Simulation summary

| compound | symmetry | theory | energy relative to the I-42d ordering [meV atom⁻¹] |
|---|---|---|---|
| CuInS2 | P1 | r2SCAN | 36.78 |